Simulation summary

[DFT (r2SCAN)] Pd₆ScTa (Cmmm): volume of the conventional unit cell = 740.8 Å³, number of atoms in the cell = 48, volume per atom = 15.43 Å³
[DFT (r2SCAN)] PtTa₂V (P4/mmm): volume of the conventional unit cell = 64.29 Å³, number of atoms in the cell = 4
[HISS] Ti3O (R-3c): volume of the conventional unit cell (hexagonal axes) = 318.6 Å³, number of formula units Z = 6
[r2SCAN+rVV10] C₁₀H₁₆O₅ (P1̄): volume of the conventional unit cell = 499.1 Å³, number of formula units Z = 2
[DFT (r2SCAN)] B₂Co₁₃Y₃ (P6/mmm): volume of the conventional unit cell (Z = 1) = 230.2 Å³, volume per atom = 12.79 Å³
[DFT (PBE)] Co₂GeSi (P4/mmm): volume of the conventional unit cell = 46.76 Å³, number of formula units Z = 1
[MEAM (force field)] Co₃Fe (C2/m): volume of the conventional unit cell = 90.39 Å³, number of atoms in the cell = 8
[PET-OMat-S (machine-learned potential)] PdFe6 (C2/m): volume of the conventional unit cell = 172.0 Å³, number of atoms in the cell = 14, volume per atom = 12.28 Å³
[HISS] Mo₃NbRu₂ (Amm2): volume of the conventional unit cell = 180.8 Å³, number of atoms in the cell = 12, volume per atom = 15.07 Å³
[rVV10+SOC] Ba2HfS2Se2 (I4/mmm): volume of the conventional unit cell = 409.4 Å³, number of formula units Z = 2
[r2SCAN+rVV10] FO₃ScSr₂ (P4/nmm): volume of the conventional unit cell (14 atoms) = 208.3 Å³
[DFT (PBE)] CTaTi (R3m): volume of the conventional unit cell (hexagonal axes) = 122.7 Å³, number of formula units Z = 3
[PET-OMAD-S (machine-learned potential)] As₂B₃N (Cmc2₁): volume of the conventional unit cell (Z = 4) = 253.2 Å³
[r2SCAN+rVV10] Co₃Mn₅Si₂ (I4₁md): volume of the conventional unit cell (Z = 4) = 475.2 Å³, volume per atom = 11.88 Å³
[DFT (PBE)] CaNi₂Si₂ (I4/mmm): volume of the conventional unit cell (Z = 2) = 154.8 Å³
[DFT (PBEsol)] Au₃InPd₃Sb (Pm): volume of the conventional unit cell = 136.0 Å³, number of atoms in the cell = 8, volume per atom = 17.00 Å³
[DFT (PBE)] BaIn4Ge3 (P4/mmm): volume of the conventional unit cell (Z = 1) = 222.8 Å³
[r2SCAN+rVV10] CoPRu (P4/nmm): volume of the conventional unit cell = 75.18 Å³, number of formula units Z = 2
[PET-OMat-S (machine-learned potential)] B₄Mo (Immm): volume of the conventional unit cell = 85.58 Å³, number of formula units Z = 2
[DFT (r2SCAN)] Mg₃S₄Zn (Pm3̄m): volume of the conventional unit cell = 138.2 Å³, number of formula units Z = 1, volume per atom = 17.28 Å³
[vdW-DF-cx] CdMg₃Se₆Zn₂ (P3m1): volume of the conventional unit cell (Z = 1) = 307.6 Å³
[DFT (LDA)] Ag₂GeTe₄Zn (I4̄2m): volume of the conventional unit cell = 462.6 Å³, number of formula units Z = 2, volume per atom = 28.92 Å³
[PBE0] LiNbO3-type GeO₃Zn (R3c): volume of the conventional unit cell (hexagonal axes) = 284.7 Å³, number of formula units Z = 6
[GFN1-xTB (tight binding)] SnC8Si3 (P3m1): volume of the conventional unit cell = 113.1 Å³, number of formula units Z = 1, volume per atom = 9.428 Å³